First-principles data

Q: What does DFT-PBEsol give for orthorhombic CoCd2 (Fddd, orthorhombic)?
A: The unit cell volume is 819.9 Å³ and the number of atoms in the cell is 48.

Q: What does OFR2 give for orthorhombic PdNiAuIn (Pmmm, orthorhombic)?
A: The unit cell volume (4 atoms) is 61.28 Å³.